HISS run on NaBrO3 (P213) finished: band gap calculated with HISS = 7.17 eV, calculated difference between the lowest direct and fundamental band gaps (E_dir − Eg) in HISS = 0.00 eV; vs expt.: optical gap = 4.85 eV (single crystal, fundamental absorption, indirect transitions, optical absorption)